Computed values

With DFT-r2SCAN, we obtain for C3 Si2 Ti1 (P6₃mc, No. 186) (+2% axial strain in the [0001] direction) a volume of 11.4 Å³/atom.

Calculations on MnP-type ruthenium monophosphide with DFT-r2SCAN yield a shear modulus of 101 GPa, a Young's modulus of 260 GPa, a Poisson ratio of 0.29, a density of 8.13 g/cm³, a hydrostatic bulk modulus of 205 GPa and a universal anisotropy index of 0.39. Experimentally, it has a density of 8.194 g/cm³ (x-ray).

With DFT (LDA), we obtain for Fe2 Mg2 Y1 (I4/mmm, No. 139) a magnetic moment of 0.61 μB/atom.

Calculations on Lu1 O4 Y1 (Cm, No. 8) with DFT-r2SCAN (remark: signs depend on the cell's orientation) yield an electrons' part of the Pockels coefficient (r33) of -0.16 pm/V, an electrons' part of the Pockels coefficient (r11) of 0.20 pm/V, an electrons' part of the Pockels coefficient (r13) of -0.15 pm/V, an electrons' part of the Pockels coefficient (r53) of 0.06 pm/V, an electrons' part of the Pockels coefficient (r42) of -0.02 pm/V and an electrons' part of the Pockels coefficient (r21) of -0.02 pm/V.

With DFT-r2SCAN, we obtain for Mn2 O8 Sr3 (R3̄m, No. 166) a shear modulus of 40 GPa and a Young's modulus of 105 GPa.

With r²SCAN+rVV10, we obtain for melt-quenched amorphous Ge–Te (34 at.% Ge and 66 at.% Te) (remark: a learned potential made the glass) a harmonic heat capacity (500 K) of 0.227 J/(g K) and a harmonic heat capacity (600 K) of 0.227 J/(g K).

With r²SCAN+rVV10, we obtain for melt-quenched amorphous Zn-Ga-In-O (cation ratio Zn:Ga:In = 38:35:27) (remark: a learned potential made the glass) a harmonic heat capacity (500 K) of 0.515 J/(g K) and a harmonic heat capacity (600 K) of 0.530 J/(g K).

With DFT-r2SCAN, we obtain for orthorhombic iron disilicide a band gap's slope at 300 K (by thermal expansion) of -0.07 meV/K, a band gap's zero point shift (by thermal expansion) of -21 meV and a band gap's shift at 300 K (by thermal expansion) of -33 meV.

With r²SCAN shifted to the HSE06 gap, we obtain for Mg2 Na1 O10 V3 (P1̄, No. 2) a refractive index at long wavelengths of 1.96, an electronic permittivity of 3.84, a refractive index at 589 nm of 2.01, a birefringence at long wavelengths of 0.126, a birefringence at 589 nm of 0.135 and a Abbe number of 24.

With DFT-r2SCAN, we obtain for Cr3 S8 Sn1 (R3̄m, No. 166) an elastic constant (C11) of 74.9 GPa, an elastic constant (C12) of 29.8 GPa, an elastic constant (C13) of 23.9 GPa, an elastic constant (C33) of 87.7 GPa, an elastic constant (C44) of 20.2 GPa and an elastic constant (C14) of 3.9 GPa.

Calculations on Ge1 N6 Ti2 W1 (P2₁/m, No. 11) with DFT-r2SCAN yield a calculated band gap of 0.00 eV.

With DFT-r2SCAN, we obtain for Mo1 Na2 O6 Pa1 (C2/m, No. 12) an energy above hull of 116 meV/atom, a cohesive energy of 5.79 eV/atom, a density of 5.96 g/cm³ and a formation energy with spin-orbit coupling of -2.685 eV/atom.

With r²SCAN+rVV10 with HSE06 band edges, we obtain for Mg(0001) bonded to LaOCl(001) an electron barrier of 1.23 eV.

With DFT-r2SCAN, we obtain for Cu2 K2 O12 S3 (P2₁2₁2₁, No. 19) a nearest neighbours (S–O) of 1.45 Å, a nearest neighbours (Cu–O) of 1.92 Å and a nearest neighbours (K–O) of 2.68 Å.

Calculations on Ru1 Sc10 Zn3 (P6₃/mmc, No. 194) with DFT-r2SCAN yield a nearest neighbours (Sc–Ru) of 2.56 Å and a nearest neighbours (Sc–Zn) of 2.80 Å.

With DFT-r2SCAN, we obtain for Bi2 I1 La1 O4 (P4/mmm, No. 123) a static dielectric constant of 34.2.

With DFT-r2SCAN, we obtain for amorphous Sc0.5Si0.5O1.07N0.46 on GaN (remark: a learned potential made the glass) an insulator density of 3.062 g/cm³ and an insulator's optical permittivity of 3.646.

Calculations on MgAuF5 (P-1) with DFT-r2SCAN yield an electron effective mass of 6.20 m_e.

Calculations on potassium dichloroiodate (P2₁/c, No. 14) with r²SCAN+rVV10 yield a formation energy of -1.31 eV/atom.

Calculations on Co2 Ni1 (Pnma, No. 62) with DFT-r2SCAN yield an elastic constant (C44) of 151 GPa, an elastic constant (C55) of 45.8 GPa and an elastic constant (C66) of 156 GPa.

With OFR2, we obtain for copper(I) fluoride (F4̄3m, No. 216) a formation energy of -0.73 eV/atom.

With DFT-r2SCAN, we obtain for the (131) surface of FeCoB (Fmmm) an adsorption energy of COOH by r2SCAN of -1.48 eV, an adsorption energy of HCOO by r2SCAN of -1.90 eV and an adsorption energy of COOH less that of HCOO by r2SCAN of 0.421 eV.

Calculations on the point defect Hᵢ in Sr₂B₅O₉(OH)·H₂O (P1, No. 1) with DFT-HSE06 yield a transition level above valence band (+1/-1) of 4.09 eV and a transition level below conduction band (+1/-1) of 2.86 eV.

With rVV10, we obtain for Al2 O11 Si2 Sn2 (P1̄, No. 2) a volume of 14.4 Å³/atom.

Calculations on lithium hexafluoroaluminate (C2/m, No. 12) with DFT-r2SCAN yield a volume of 9.5 Å³/atom.

Calculations on aluminum niobate (Cmmm, No. 65) with DD-PBE0 yield a calculated band gap of 3.30 eV.

Calculations on alpha-platinum dioxide (P6₃mc, No. 186) with rev-vdW-DF2 (remark: without LO-TO splitting) yield a highest zone-center phonon of 577 cm-1. Measurements on PtO2 (α, P-3m1) find a highest zone-centre phonon of 560 cm⁻¹ (Eg, highest of Raman-active modes only, Raman scattering).

Calculations on Ag4 Au3 Pt2 (C2/m, No. 12) with DFT-r2SCAN yield a plasma frequency of 6.00 eV, a rms Fermi velocity of 8.31 ×10⁵ m/s, a resistivity times mean free path of 12.1 ×10⁻¹⁶ Ω m², a lowest plasma frequency of 5.58 eV, a highest plasma frequency of 6.33 eV and a resistivity times mean free path along best axis of 10.8 ×10⁻¹⁶ Ω m².

With vdW-DF-cx, we obtain for In2 O6 Sr3 (I4/mmm, No. 139) (remark: doubtful: it includes the strain energy of another functional's geometry) a formation energy of -2.40 eV/atom.

Calculations on vanadium(III) oxyfluoride (Pmn2₁, No. 31) with r²SCAN+U shifted to the HSE06 gap yield a refractive index at long wavelengths of 2.08, an electronic permittivity of 4.33, a refractive index at 589 nm of 2.45, a birefringence at long wavelengths of 0.032, a birefringence at 589 nm of 0.238 and an onset of direct absorption at 1 per μm of 2.12 eV.

With DFT-r2SCAN, we obtain for BaHfN2 (P4/nmm) a shear modulus of 44.9 GPa, a Young's modulus of 119 GPa, a Poisson ratio of 0.32, a density of 7.97 g/cm³, a hydrostatic bulk modulus of 109 GPa and a universal anisotropy index of 1.5.

With DFT-r2SCAN, we obtain for B1 In2 N1 Zr4 (P3̄m1, No. 164) a colour CIELAB (L*) of 77, a colour CIELAB (a*) of 3, a colour CIELAB (b*) of 2 and a colour CIELAB (C*) of 4.